First-principles data

According to HSE12, Pt2CoNiAl4 (P4mm) has a volume of the unit cell of 102.5 Å³ and a number of formula units Z of 1.